hexagonal TiZr8 [No. 191]
functional: r²SCAN+rVV10
density of states within about 0.4 eV of the Fermi level: 0.978 states/eV per atom

orthorhombic ZrCoSi [No. 62], +3% (100) biaxial strain
functional: HSE
density of states within about 0.4 eV of the Fermi level: 0.483 states/eV per atom
energy relative to the unstrained cell: 29.06 meV/atom
mean in-plane stress, positive in tension: 10.23 GPa

orthorhombic TaPd3 [No. 59]
functional: GGA-PBEsol
density of states within about 0.4 eV of the Fermi level: 0.519 states/eV per atom

cubic Sr4ScTi3O12 [No. 229], neutral Sr-on-Ti antisite (SrTi), 40-site supercell
functional: optPBE-vdW
density of states within about 0.4 eV of the Fermi level: 0.488 states/eV per atom

trigonal RuCu3Al6 [No. 156], substitutional In on the Al site (InAl) (site 1 of 6), substitution level 1/18
functional: r²SCAN
density of states within about 0.4 eV of the Fermi level: 0.205 states/eV per atom

TaV2 Laves phase [No. 227], substitutional In on the Ta site (In_Ta), substitution level 1/8
functional: BEEF-vdW
density of states within about 0.4 eV of the Fermi level: 1.141 states/eV per atom

Sc3AuIn2 [P4/mmm]
functional: WC
density of states within about 0.4 eV of the Fermi level: 0.890 states/eV per atom

triclinic C10H6F2AuI4N2 [No. 2]
functional: HSE06+D3(BJ)
remark: doubtful: the average over energy may be far from the value at the Fermi level itself, and can even change the other way
density of states within about 0.4 eV of the Fermi level: 0.107 states/eV per atom

cubic HfFe2Al [No. 225]
functional: AM05
density of states within about 0.4 eV of the Fermi level: 1.016 states/eV per atom
spin polarisation near the Fermi level: -48.08 %
largest spin moment on one atom: 0.513 μB

InBi4Se7 [P-3m1]
functional: LDA
remark: doubtful: the average over energy may be far from the value at the Fermi level itself, and can even change the other way
density of states within about 0.4 eV of the Fermi level: 0.243 states/eV per atom

pyrite-type silicon diphosphide [No. 205]
functional: r²SCAN
density of states within about 0.4 eV of the Fermi level: 0.104 states/eV per atom

manganosite (manganese(II) oxide)
functional: GGA-PBEsol
remark: not the ground state
density of states within about 0.4 eV of the Fermi level: 0.507 states/eV per atom
spin polarisation near the Fermi level: 23.98 %
largest spin moment on one atom: 4.119 μB
expt.: ordered moment = 5 μB (for Mn, neutron diffraction)

hexagonal Sc3Sb2Te [No. 194]
functional: HSE
density of states within about 0.4 eV of the Fermi level: 0.326 states/eV per atom

monoclinic VCoSiGe [No. 11], (2,2) superlattice
functional: HSE
density of states within about 0.4 eV of the Fermi level: 0.404 states/eV per atom

rhombohedral Sc4IrNiCu2 [No. 166], substitutional Fe on the Ni site (FeNi), substitution level 1/4
functional: r²SCAN
density of states within about 0.4 eV of the Fermi level: 0.631 states/eV per atom

trigonal Ba3Ru2ZnO9 [No. 164]
functional: vdW-DF-C09
density of states within about 0.4 eV of the Fermi level: 0.620 states/eV per atom